Calculations on Mg2CaP2 (space group P-3m1) (-2.4% axial strain in the [0001] direction) with B3PW91 yield a computed energy gap of 2.37 eV.
Calculations on CdMgGe2As4 (space group I-4) with GW (G0W0 from r²SCAN) yield a computed energy gap of 1.20 eV.